Zn2SSe in P3m1; TPSS; unit cell volume 86.19 Å³; number of formula units Z 1; volume per atom 21.55 Å³
Cu6ScO8Cl in Fm-3m; DFT-r2SCAN; unit cell volume (Z = 4) 741.1 Å³
WPt$_{4}$ intermetallic in I4/m; DFT-r2SCAN; unit cell volume (10 atoms) 152.2 Å³
Pb$_{2}$C$_{2}$O$_{4}$Br$_{2}$ in C2/m; r2SCAN+rVV10; unit cell volume (Z = 2) 346.0 Å³
Mg2CdTeSe2 in Cmc21; DFT-r2SCAN; unit cell volume (24 atoms) 701.5 Å³; volume per atom 29.23 Å³
ordered Sn$_{1.5}$Si$_{0.5}$Pb$_{3}$ in R3m; DFT (LDA); unit cell volume (hexagonal axes, 30 atoms) 1019 Å³
ordered Ba$_{2}$Zr$_{0.5}$Ti$_{0.5}$SnO$_{6}$ in I4/mmm; DFT-r2SCAN; unit cell volume (40 atoms) 558.2 Å³; volume per atom 13.96 Å³
Co10FeCu in Cm; PET-OMat-S (machine-learned potential); unit cell volume (Z = 2) 261.9 Å³
α-cobalt; DFT-r2SCAN; unit cell volume (2 atoms) 21.28 Å³
ordered CdS$_{0.75}$Se$_{0.25}$ in P3m1; DFT (LDA); unit cell volume (16 atoms) 402.7 Å³; volume per atom 25.17 Å³
Mn$_{4}$O$_{8}$H$_{3}$ in Pm; r2SCAN+U; unit cell volume 130.7 Å³; number of atoms in the cell 15; volume per atom 8.710 Å³
RuNiAl$_{2}$ intermetallic in P4/mmm; DFT-PBEsol; unit cell volume 50.09 Å³; number of formula units Z 1; volume per atom 12.52 Å³
Ca$_{2}$Cs$_{3}$I$_{2}$Cl$_{5}$ in I4/mmm; r2SCAN+rVV10; unit cell volume (Z = 2) 860.6 Å³
magnesium zinc oxide MgZnO$_{2}$ in Cmmm; rigid-ion Morse (force field); unit cell volume 198.0 Å³; number of formula units Z 4
Al$_{6}$Rh$_{2}$PtCo$_{2}$Ru in Pmm2; r2SCAN+rVV10; unit cell volume (Z = 1) 152.0 Å³
cobalt nickel silicide CoNiSi$_{2}$ in P2$_{1}$; DFT-PBE; unit cell volume 88.98 Å³; number of atoms in the cell 8
yttrium iridium oxide Y$_{5}$Ir$_{2}$O$_{12}$ in C2/m; SevenNet-0 (machine-learned potential); unit cell volume 512.3 Å³; number of atoms in the cell 38
CuGaAl intermetallic in Pmmm; DFT (LDA); unit cell volume (3 atoms) 46.44 Å³; volume per atom 15.48 Å³
Ru$_{2}$CoNiAl$_{4}$ intermetallic in Cmmm; PET-OMat-S (machine-learned potential); unit cell volume 203.6 Å³; number of atoms in the cell 16
Ir$_{4}$Cu$_{3}$Al intermetallic in I4/mmm; vdW-DF2; unit cell volume (16 atoms) 232.3 Å³
C15 LaRu2 in Fd-3m; DFT-r2SCAN; unit cell volume (Z = 8) 452.9 Å³
orthorhombic iodine; SCAN; unit cell volume 344.1 Å³; number of atoms in the cell 8
cobalt zinc germanide Co$_{9}$ZnGe$_{2}$ in P6$_{3}$/mmc; DFT-r2SCAN; unit cell volume (Z = 2) 273.6 Å³
Si$_{2}$CGe in P$\bar{4}$m2; GFN1-xTB (tight binding); unit cell volume (4 atoms) 65.23 Å³